{"compound": "CdPdNiIn", "space_group": "F-43m, cubic", "method": "SevenNet-l3i5 (machine-learned potential)", "lowest optical phonon at the zone centre (negative if imaginary) [cm⁻¹]": 103.6}